1. Ta3O7F in Cmm2: r²SCAN bulk modulus 242 GPa
2. rhombohedral Cu$_3$Ni$_3$Li$_2$ in R-3m, superlattice period 1 + 1: MACE-MPA-0 (machine-learned potential) bulk modulus 111 GPa
3. Sc6Co2Si in P-62m: r²SCAN bulk modulus 79 GPa
4. tetragonal Y$_5$GeBi$_4$ in I4/m: r2SCAN+rVV10 bulk modulus 62 GPa